Computed values

r2SCAN run on Pb3ZrNb2O9 (P4mm) finished: cell volume V = 208.0 Å³, number of atoms in the cell = 15, volume per atom = 13.87 Å³